{"formula": "rhombohedral BiBaO3", "sg": "R3", "xc": "MS0", "unit-cell volume (hexagonal axes) [Å³]": 549.3, "number of formula units Z": 6}
{"formula": "La2HfZrTa2O12", "sg": "Pc", "xc": "r2SCAN", "volume of the unit cell [Å³]": 483.8, "number of formula units Z": 2}